First-principles data

1. BaSrZrPbO6 in F-43m: PBE cell volume V (40 atoms) 625.5 Å³
2. GdAl23TiSi5O48 in Pm: r²SCAN unit cell volume 755.8 Å³, number of formula units Z 1
3. Pt4PdNi3Si8 in Pm, no. 6: MACE-MPA-0 (machine-learned potential) volume of the unit cell 225.1 Å³, number of formula units Z 1, volume per atom 14.07 Å³
4. Ra2Cu3O4Br2 in I4/mmm: rev-vdW-DF2 unit cell volume (Z = 2) 483.8 Å³
5. LuNbO4 in Cmmm, no. 65: PBE volume of the conventional unit cell 156.5 Å³, number of atoms in the cell 12
6. Zr2MoO7 in P21: r2SCAN+rVV10 volume of the unit cell (20 atoms) 265.4 Å³, volume per atom 13.27 Å³
7. ErCr4Ga8 in I4/mmm: PBE volume of the unit cell (Z = 2) 400.4 Å³
8. K3Mg2Cl6F in I4/mmm, no. 139: r2SCAN+rVV10 volume of the unit cell (Z = 2) 575.3 Å³
9. Li2Ga2Se3Te in P3m1, no. 156: LDA unit cell volume 179.1 Å³, number of atoms in the cell 8, volume per atom 22.39 Å³
10. Ni2AgZn in P4/mmm: HSE03 unit cell volume 51.61 Å³, number of formula units Z 1
11. Rb3YSb2Se6 in C2/m, no. 12: r2SCAN+rVV10 volume of the unit cell 728.9 Å³, number of atoms in the cell 24
12. Cs2Hg3S4 in Ibam, no. 72: BLYP cell volume (Z = 4) 1249 Å³
13. Li3SrPd in P21/m: r²SCAN unit cell volume (10 atoms) 233.5 Å³
14. Sc2SbTe in P4/mmm, no. 123: r²SCAN volume of the unit cell (4 atoms) 102.0 Å³
15. C6H11NSe5 in P1, no. 1: r2SCAN+D3(BJ) unit cell volume 292.7 Å³, number of atoms in the cell 23
16. baddeleyite-type TiO2 in P21/c: LDA+U volume of the conventional unit cell 115.0 Å³, number of formula units Z 4
17. CuMn5(PO4)6 in P1, no. 1: r2SCAN+U cell volume (Z = 1) 421.2 Å³
18. LaAuSb2 in P4/nmm, no. 129: SCAN unit cell volume (8 atoms) 207.6 Å³
19. Au3Pd in I4/mmm, no. 139: LDA unit cell volume (Z = 2) 127.8 Å³, volume per atom 15.98 Å³
20. HfTaSe2Te2 in P2/m, no. 10: LDA cell volume V (Z = 1) 144.2 Å³
21. Mn2ZnGa in I4/mmm, no. 139: r²SCAN unit cell volume (Z = 2) 112.4 Å³
22. Hf5Zr2N2 in C2/m, no. 12: r²SCAN cell volume (18 atoms) 327.1 Å³
23. Ca2MnTaO6 in P-1, no. 2: r2SCAN+U cell volume 234.4 Å³, number of atoms in the cell 20, volume per atom 11.72 Å³
24. Cd5Zr2S4Cl10 in P2: r2SCAN+rVV10 unit cell volume 1102 Å³, number of formula units Z 2